Computed values

HfNiPdZn in F-43m was studied in DFT (r2SCAN), where its hull distance equals 60 meV/atom, its cohesive energy per atom equals 4.66 eV/atom, its density of states at the Fermi energy equals 0.54 per eV per atom, its bare Sommerfeld coefficient equals 5.08 mJ/(mol K²), its mass per unit volume equals 11.41 g/cm^3 and its ΔH_f (incl. SOC) equals -0.514 eV/atom.
Sc6Zn5Si in Cmmm was studied in DFT (r2SCAN), where its hull distance equals 35 meV/atom, its cohesive energy per atom equals 3.48 eV/atom, its density of states at the Fermi energy equals 0.78 per eV per atom, its bare Sommerfeld coefficient equals 22.0 mJ/(mol K²) and its mass per unit volume equals 4.74 g/cm^3.